crystal, space group, system, functional, remark, result, experimental value
Cu5Ge, C2/m, -, MACE-MPA-0 (machine-learned potential), -, isotropic shear modulus μ (Hill approximation) 35.29 GPa; Hill Young's modulus EH 96.67 GPa; Poisson's ratio from the Hill-averaged bulk and shear moduli 0.369; longitudinal wave speed cL in a polycrystal 4.444 km s⁻¹; transverse acoustic velocity vT in polycrystalline form 2.022 km s⁻¹; θD^el 292.3 K, -
cubic rubidium cadmium trifluoride, -, -, HSE06, -, calculated VBM–CBM gap 5.23 eV, -
Mo3N2, R-3m, -, r²SCAN, -, atomic volume 11.2 A^3/atom, -
orthorhombic CuRhCaSr, Amm2, -, r²SCAN, -, absolute value of the nuclear quadrupole coupling constant of copper 22.7 MHz; max. NQR freq. (Cu) 12.8 MHz, -
tetragonal ZnPt4Fe, P4/mmm, -, PBEsol, -, a-axis length 2.747 angstrom; unit-cell parameter c 11.24 angstrom; D_calc 17.66 g/cm^3; average nearest-neighbor distance 2.635 angstrom, -
triclinic Nb2Se9, P-1, "(1 0 -1) surface, top layer Se, then Se and Se", r2SCAN+rVV10, -, surface energy 0.17 J m⁻², -
monoclinic MoSr3N4, C2/c, -, HSE06, -, calculated VBM–CBM gap 3.01 eV, -
triclinic Zr2ScSiP2S12Cl, P-1, -, r2SCAN+rVV10, -, formation energy per atom -1.14 eV/atom, -
hexagonal MgBa3Te2S3, P-62m, -, r2SCAN+rVV10, -, B0 30 GPa, -
Hg11Ga4P4Cl16, C2/m, -, r2SCAN+rVV10, -, Hg 5d orbital occupancy per atom 9.9; normalized first moment of the occupied Hg 5d projected density of states about the VBM -6.24 eV; Ga 4s orbital occupancy per atom 0.9; normalized first moment of the occupied Ga 4s projected density of states about the VBM -9.09 eV; Ga 4p orbital occupancy per atom 1.6; P 3p orbital occupancy per atom 4.2, -
Ga5SbAs4, Cmc21, -, r²SCAN, -, formation energy per atom -0.38 eV/atom, -
tetragonal Al2PdSe4, I-42m, -, HSE06, -, formation energy per atom -0.66 eV/atom, -
orthorhombic Rh3Ni3Sc2, Pmmm, -, r²SCAN, -, μ_Sc -0.08 μ_B, -
hexagonal GaMnLa3Se7, P63, -, r2SCAN+rVV10, -, in-plane (ab) electron effective mass 10 m_0; electron effective mass along c 1.9 m_0, -
cubic ReFe3Sr4O12, Im-3m, -, r2SCAN+U, -, largest sphere-integrated spin magnetisation 3.90 μ_B, -
delta′-strontium metasilicate, -, -, r²SCAN, -, formation energy per atom -3.25 eV/atom, SrSiO3 (C2/c): formation enthalpy -389.8 kcal/mol (298 K)
rhombohedral MoCsBr6, R-3m, -, MS0, doubtful, conduction-band effective mass 1.68 m_0, -
monoclinic Sc3AsSe2, C2/m, -, r²SCAN, -, plasma frequency ωp 4.06 eV; RMS Fermi velocity 5.11 ×10⁵ m/s; resistivity–mean free path product (ρλ) 16.2 ×10⁻¹⁶ Ω m²; smallest intraband plasma frequency 3.73 eV; maximum plasma frequency 4.23 eV; ρλ along the most favorable axis 15.0 ×10⁻¹⁶ Ω m², -
monoclinic NpK2RbS4, P2/m, -, r2SCAN+rVV10, -, atomic volume 29.1 A^3/atom, -
monoclinic Cd2Ge2As3P, C2, "missing Cd atom, at the allowed chemical potentials that minimize its formation energy", r2SCAN+rVV10 with HSE06 band edges, further charges may be stable, formation energy with the Fermi level at midgap 1.53 eV, -
monoclinic SnCa2O2S2, C2/m, -, r²SCAN, -, rms displacement of Ca along the a axis at 298 K 0.122 angstrom; b-axis RMS displacement of Ca at 298 K 0.093 angstrom; rms vibrational amplitude of calcium in the c direction at 298 K 0.109 angstrom; rms displacement of Sn along the a axis at 298 K 0.080 angstrom; b-axis RMS displacement of Sn at 298 K 0.086 angstrom; rms vibrational amplitude of tin in the c direction at 298 K 0.101 angstrom, -
monoclinic CuTe2Se2, C2/c, -, r2SCAN+rVV10, -, real part ε1 of the complex permittivity for 633 nm light 5.9; ε2 at 633 nm 11, -
"cubic KCl(100)/cubic YNiSb(110) junction, lattice match 3", -, -, r2SCAN+rVV10, -, W_sep 0.530 J m⁻²; shortest distance across the interface 2.83 angstrom; interface dipole potential -1.43 eV, -
Sr2MgIr4Ge3, P-4m2, -, r²SCAN, -, Im ε_inter at ħω = 3 eV 11; Im ε_inter at ħω = 5 eV 5.0, -
monoclinic Ru3Mo2W3, Pm, at 20 gigapascals, HSE06, -, calculated VBM–CBM gap 0.00 eV, -
CuAu-ordered copper aluminium diselenide, -, -, r2SCAN+D3(BJ), -, lowest ω_opt(Γ) (< 0 if imaginary) 51.15 cm^-1, -
rhombohedral WNb2HfC3, R3m, "substitutional Mo impurity at the Nb site (3-fold site), 1 in every 14 substituted", r2SCAN+SOC, -, ΔE_sub 0.47 eV, -
orthorhombic V2P5, Pnma, -, r²SCAN, -, formation energy per atom -0.52 eV/atom, -
GaI2, C2/m, -, r2SCAN+rVV10, -, energy separation ΔE to the next valence band 0.43 eV, -
trigonal CdMg2O3, P-3m1, -, r2SCAN shifted to the HSE06 gap, -, refractive index perpendicular to the c axis at 589 nm 1.91; real part of the refractive index for E ∥ c at 589 nm 1.98, -
orthorhombic BiMgSr2Sb, Cmc21, "Sr on the Mg site, at the allowed chemical potentials that minimize its formation energy", r2SCAN+rVV10 with HSE06 band edges, -, formation energy with the Fermi level at midgap 0.83 eV, -
orthorhombic TlK3F4, Amm2, -, r²SCAN, -, hull distance 17 meV per atom; E_coh 3.67 eV/atom; D_calc 4.21 g/cm^3; formation energy per atom including spin-orbit coupling -2.629 eV/atom, -